Cu₇O₃ (space group P2/m) by r2SCAN → volume of the conventional unit cell (Z = 8) 886.4 Å³, volume per atom 11.08 Å³
FeTi2SbO8 (space group C2/m) by r2SCAN+U → volume of the unit cell (Z = 2) 259.0 Å³
HfZrPtN (space group P6̄m2) by LAK → unit cell volume (8 atoms) 128.4 Å³, volume per atom 16.05 Å³
SnCd3SeTe3 (space group R3m) by N12 → unit-cell volume (hexagonal axes) 812.1 Å³, number of formula units Z 3
EuSe₂ (space group P4/nmm) by r2SCAN → unit-cell volume 147.5 Å³, number of formula units Z 2, volume per atom 24.58 Å³
MgF₂ (space group P3̄m1) by PBEsol+D3 → cell volume V (Z = 1) 34.37 Å³, volume per atom 11.46 Å³
NbVAu₁₀ (space group C2/m) by HSE06 (remark: not the ground state) → volume of the unit cell 422.1 Å³, number of formula units Z 2
CsBi₅Fe₆O₁₇ (space group C2) by r2SCAN+rVV10 → cell volume V (Z = 4) 1870 Å³
LiScSeS (space group R3m) by r2SCAN → volume of the conventional unit cell (hexagonal axes, Z = 3) 230.9 Å³, volume per atom 19.24 Å³
TiSnSb (space group Fddd) by r2SCAN → unit-cell volume 1052 Å³, number of formula units Z 16
Cs₂ThSnS₄ (space group P2/m) by r2SCAN+SOC → unit cell volume (8 atoms) 253.9 Å³
ScZrCo₂In (space group Cmmm) by LDA → unit cell volume (Z = 4) 316.8 Å³, volume per atom 15.84 Å³
B₃InN₂As₂ (space group P3m1) by PBEsol → unit-cell volume 97.89 Å³, number of formula units Z 1
Nb₃AsP₂ (space group P6̄m2) by PET-OMat-S (machine-learned potential) → conventional cell volume (Z = 1) 100.3 Å³, volume per atom 16.72 Å³
LaLu₂TaO₇ (space group Cmcm) by PBEsol → unit cell volume 580.3 Å³, number of formula units Z 4
CaRhSb₂ (space group R3m) by PET-OMat-S (machine-learned potential) → unit-cell volume (hexagonal axes) 298.7 Å³, number of atoms in the cell 12, volume per atom 24.89 Å³
ordered Sc₀.₁₂₅Ga₀.₃₇₅Al₀.₅N (space group P3m1) by LDA → volume of the unit cell (16 atoms) 178.4 Å³
beta-Ba₂TiO₄ by r2SCAN → conventional cell volume 497.6 Å³, number of atoms in the cell 28
CsAgPtF₆ (space group P312) by r2SCAN → conventional cell volume (Z = 1) 191.2 Å³, volume per atom 21.24 Å³
rock salt ZnO by PET-OMAD-S+D3(BJ) (machine-learned potential) → unit cell volume (Z = 4) 76.11 Å³
Na2Sr3 (space group P63/mmc) by r2SCAN → unit cell volume 508.9 Å³, number of atoms in the cell 10, volume per atom 50.89 Å³
Zr₅Pt₂In₄ (space group Pnma) by r2SCAN → conventional cell volume 919.6 Å³, number of formula units Z 4, volume per atom 20.90 Å³
ordered Ge₀.₁₂₅Si₀.₈₇₅ (space group R3m) by r2SCAN → unit cell volume (hexagonal axes) 490.7 Å³, number of atoms in the cell 24
MgSn₂Sb₂ (space group R3̄m) by r2SCAN+rVV10 → volume of the unit cell (hexagonal axes, 60 atoms) 1685 Å³